r²SCAN run on ScAu5 (space group C2/m, No. 12) finished: reflectance dip wavelength = 510 nm, reflectance at the dip = 40 %
r²SCAN run on ZrCd2Sb (space group I-4m2, No. 119) finished: frequency of the lowest Γ-point optical mode (negative values denote imaginary frequencies) = 74.03 1/cm
r²SCAN+U run on PdGe7V8O32 (space group Fmm2, No. 42) finished: formation enthalpy = -2.1 eV per atom
MACE-MPA-0 (machine-learned potential) run on V4InSiC2 (space group P-6m2, No. 187) finished: compression modulus = 166 GPa
r²SCAN run on PdSn4 (space group Ccce, No. 68) finished: Re(ε) at 633 nm = -16, Im(ε) at 633 nm = 37
r²SCAN+rVV10 run on Sn4Bi2Sb (space group R-3m) finished: ρλ product along the least favorable axis = 21.2 ×10⁻¹⁶ Ω m²
r²SCAN run on BaPd3Zn2 (space group P6/mmm, No. 191) finished: electron-phonon coupling strength = 0.22, proportion of the total e-ph coupling strength λ carried by the three lowest-lying branches = 32 %, critical temperature for superconductivity = 0.00 K, anisotropic Tc = 0.00 K, electronic specific heat coefficient γ including electron-phonon enhancement = 5.0 mJ/(K² mol of formula units), total density of states at EF (spin up + spin down) = 0.29 per eV per atom
r²SCAN+rVV10 run on C24H28B2CaN16O2 (space group P-1, No. 2) finished: B quadrupolar coupling magnitude = 0.053 MHz, max. NQR freq. (B) = 0.029 MHz, electric field gradient Vzz at O = -11.8 ×10²¹ V/m², EFG asymmetry parameter η at the O site = 0.81, O quadrupolar coupling magnitude = 7.32 MHz, max. NQR freq. (O) = 2.00 MHz
HSE run on potassium iron(III) pyrophosphate (space group P21/c, No. 14) finished: largest unsigned sphere-projected magnetic moment among iron sites = 4.09 Bohr magnetons
r²SCAN run on Ba2RhTaO6 (space group P63/mmc, No. 194) finished: Ta–O nearest-neighbor distance = 1.94 Å, Rh–O nearest-neighbor distance = 2.03 Å, Ba–O nearest-neighbor distance = 2.78 Å
r²SCAN with HSE06 band edges run on yttrium carbodiimide (space group C2/m, No. 12), S at the N position (S_N), on the 4i (0.01, 0, 0.24) site finished: zero-phonon line energy E_ZPL for capture of a hole by the defect with charge -1 = 2.03 eV, classical barrier for nonradiative hole capture in charge state -1 = 0.12 eV
r²SCAN run on MnRhPt2 (space group Cmmm, No. 65) finished: formation enthalpy = -0.4 eV per atom
r²SCANh run on Ba3Ta5O15 (space group P4/mbm) finished: average volume per atom = 14 Å^3/atom
r²SCAN run on CaPbCr2O8 (space group P-3m1, No. 164) finished: electric field gradient Vzz at Cr = 0.98 ×10²¹ V/m², EFG asymmetry parameter η at the Cr site = 0.00, Cr quadrupolar coupling magnitude = 3.55 MHz, max. NQR freq. (Cr) = 1.78 MHz
HSE run on In3SeF7 (space group P3m1, No. 156) finished: ion-clamped dielectric constant = 2.32, index of refraction = 1.52, Δn = 0.086, optical reflectivity at photon energies below Eg = 0.043, optical polarizability = 16.6 Å³ per formula unit
r²SCAN+rVV10 with HSE06 band edges run on BaCaZnP2 (space group Cmc21, No. 36), Li at the Ca position (Li_Ca), in the growth environment that most promotes this defect finished: formation energy at the VBM for charge state +1 = 1.90 eV, formation energy at the VBM for charge state 0 = 1.11 eV, formation energy at the VBM for charge state -1 = 1.14 eV
r²SCAN run on SrPtAu11 (space group C2/m, No. 12) finished: ρλ product along the least favorable axis = 26.2 ×10⁻¹⁶ Ω m²
r²SCAN+rVV10 run on glassy As10Sb20Te17Se53 (at.%) (remark: a learned potential made the glass; this method failed its lab check; its conductivities tend to be low) finished: harmonic (Allen-Feldman) thermal conductivity at 600 K = 0.154 W/(m·K)
r²SCAN run on Fe3Ru5 (space group P2/m, No. 10) finished: magnetic moment = 0.0 μ_B/atom
r²SCAN run on Ca2Pt4CuAl3 (space group P-4m2, No. 115) finished: Pt–Al nearest-neighbor distance = 2.45 Å, Pt–Cu nearest-neighbor distance = 2.55 Å, Ca–Pt nearest-neighbor distance = 3.11 Å
r²SCAN run on LaCu2InSn (space group P4/nmm, No. 129) finished: absorption cross section per particle volume (C_abs/V) for a small sphere immersed in water, 400 to 700 nm = 18 μm²/μm³, absorption cross section per particle volume (C_abs/V) for a small sphere immersed in water, 700 to 1350 nm = 8.1 μm²/μm³
r²SCAN+rVV10 run on La4SiSbTe2 (space group P2/m, No. 10) finished: elastic constant C44 = 49.1 GPa, elastic constant C55 = 48.1 GPa, elastic constant C66 = 35.5 GPa, elastic constant C15 = -19.6 GPa, elastic constant C25 = 20.3 GPa, elastic constant C35 = 0.0 GPa
r²SCAN run on NiRh4ZnAl2 (space group P4/mmm, No. 123) finished: bandwidth of hyperbolic dispersion = 0.00 eV, average imaginary part of the interband relative permittivity (800–2500 nm) = 31
r²SCAN run on Sc3RuCu2 (space group P4/mmm) finished: Sc 3d orbital occupancy per atom = 1.9, band center ε_3d − EF of occupied Sc states = -1.99 eV, Ru 4d orbital occupancy per atom = 7.6, band center ε_4d − EF of occupied Ru states = -2.09 eV, Cu 3d orbital occupancy per atom = 9.7, band center ε_3d − EF of occupied Cu states = -3.36 eV